monoclinic PtCuZn$_{4}$ in #12 by r2SCAN => real part of the dielectric constant at a wavelength of 633 nm -11, imaginary permittivity ε″ at 633 nm 11
La3CuAl4 in Pmmn by r2SCAN => real part of the dielectric constant at a wavelength of 633 nm -2.1, imaginary permittivity ε″ at 633 nm 22